Simulation summary

Ra3SrS4 (space group Cmmm, no. 65) by LDA => unit cell volume (16 atoms) 510.7 Å³, volume per atom 31.92 Å³
ordered Hf0.5Ti0.5NiSi2 (space group Pm, no. 6) by PBE => unit cell volume (8 atoms) 115.2 Å³
MgCu2HfSe4 (space group I-4, no. 82) by PET-OMAD-S (machine-learned potential) => unit cell volume (Z = 2) 372.6 Å³, volume per atom 23.29 Å³
Al4As2S3 (space group Pca21, no. 29) by r2SCAN+rVV10 => conventional cell volume (72 atoms) 1609 Å³
NaZnH3 (space group Pm-3m, no. 221) by WC => unit-cell volume 48.45 Å³, number of formula units Z 1
AgInS (space group Ima2, no. 46) by vdW-DF-cx => unit cell volume (24 atoms) 610.1 Å³
Cu2BeGeS4 (space group I-42m, no. 121) by r2SCAN => conventional cell volume 274.2 Å³, number of atoms in the cell 16
Pb4SnS4Se (space group R-3m) by PBEsol => unit cell volume (hexagonal axes, 30 atoms) 773.9 Å³, volume per atom 25.80 Å³
Sn2Sb2O5 (space group P-3m1) by rVV10 => volume of the conventional unit cell (9 atoms) 149.1 Å³, volume per atom 16.56 Å³
Zr4AlC2Sb (space group P-6m2, no. 187) by r2SCAN => cell volume 141.5 Å³, number of atoms in the cell 8, volume per atom 17.69 Å³
K5As4 (space group P-1, no. 2) by r2SCAN+rVV10 => unit cell volume (Z = 4) 1234 Å³
LaZrPb (space group P4/nmm) by GAM => unit cell volume 186.6 Å³, number of formula units Z 2, volume per atom 31.10 Å³
LaRhPdGe2 (space group P4/nmm, no. 129) by r2SCAN => cell volume 189.9 Å³, number of atoms in the cell 10
lithium indium ditelluride (LiInTe2) (space group R3m, no. 160) by r2SCAN => unit cell volume (hexagonal axes) 396.8 Å³, number of formula units Z 3
SrFeCoSi2 (space group F222, no. 22) by HSE06 => unit cell volume (20 atoms) 333.7 Å³
SrPbTe2 (space group P-31m) by N12 => unit cell volume 431.0 Å³, number of formula units Z 3
CuAu-ordered GaAs0.5P0.5 (space group P-4m2, no. 115) by r2SCAN => volume of the unit cell (4 atoms) 85.68 Å³
Bi3SbTe6 (space group P21/m) by r2SCAN+rVV10 => cell volume V 711.8 Å³, number of formula units Z 2
BaSr2Cr2O7 (space group I4/mmm, no. 139) by PBE+U => volume of the unit cell 314.9 Å³, number of atoms in the cell 24
SbBr4Cl (space group P-1, no. 2) by r2SCAN+D4 => conventional cell volume 383.0 Å³, number of formula units Z 2, volume per atom 31.92 Å³
SrAl2SnO6 (space group R32, no. 155) by optB88-vdW => cell volume V (hexagonal axes, Z = 3) 323.6 Å³, volume per atom 10.79 Å³
Pd2B (space group P63/mmc) by r2SCAN => volume of the unit cell 74.75 Å³, number of formula units Z 2
Ta3Te2 (space group R32, no. 155) by r2SCAN => cell volume V (hexagonal axes) 366.3 Å³, number of formula units Z 3, volume per atom 24.42 Å³
nickel monoboride (NiB) (space group I41/amd, no. 141) by LDA => cell volume V (16 atoms) 122.6 Å³, volume per atom 7.663 Å³